Computed values

orthorhombic GaRh₆Sc₅ (space group Immm, #71), (0 0 1) face, 20.0 Å thick layer
functional: HSE06
work function Φ: 3.92 eV

orthorhombic LaO₃Tm (space group Pnma, #62), lanthanum on the thulium site (La_{Tm}), growth conditions giving the lowest defect formation energy
functional: r2SCAN with HSE06 band edges
remark: further charges may be stable
defect formation energy of the -1 charge state for E_F at the valence band edge: 6.29 eV
defect formation energy of the -2 charge state for E_F at the valence band edge: 11.81 eV
defect formation energy of the -3 charge state for E_F at the valence band edge: 17.42 eV
defect formation energy of the -4 charge state for E_F at the valence band edge: 23.23 eV

Sc6As3TeSe2 (space group C2/m)
functional: r²SCAN
average DOS within approximately ±0.4 eV of the Fermi level: 0.437 states/eV per atom

orthorhombic Au₃Pt₅ (space group Pmmm, #47)
functional: r²SCAN
optical dielectric constant (real part, 633 nm): -16
imaginary part of the dielectric function at 633 nm: 18

monoclinic dicalcium magnesium disilicate (space group P2₁/c, #14)
functional: r²SCAN
shortest Si–O distance: 1.61 Å
shortest Mg–O distance: 1.90 Å
shortest Ca–O distance: 2.28 Å

Y3Co4Ga2 (space group C2/m)
functional: r²SCAN
magnetization M: 0.61 Bohr magnetons per atom

tetragonal cadmium germanium diphosphide (space group I4̄2d, #122), using the CdGeAs₂ cell parameters
functional: r²SCAN
wavenumber of the lowest-lying optical phonon at the Brillouin zone centre (negative if imaginary): 67.20 1/cm

orthorhombic ordered Al₀.₅Ga₀.₅N (space group Cmmm, #65)
functional: HSE06
density ρ: 4.564 g/cm3
average nearest-neighbour interatomic distance: 1.889 Å
a: 7.517 Å
unit-cell parameter b: 7.688 Å
lattice parameter c: 3.141 Å
mean interatomic distance between gallium and its 4 nearest neighbouring atoms: 1.946 Å